First-principles data

| formula | space group | method | remark | result |
|---|---|---|---|---|
| Ti₇WN₈ | Fm-3m | r²SCAN | metallic, and in good metals electrons carry most of the heat | bulk-to-shear modulus ratio 1.63; longitudinal sound velocity 9.05 km/s; transverse speed of sound 5.26 km/s; Debye sound velocity v_D 5.84 km/s; θ_Debye 819 K; κ_L,min 2.4 W/(m K) |
| La₃YO₈ | Cm | vdW-DF-cx | - | hole eff. mass (directional harmonic avg.) 1.471 m0 |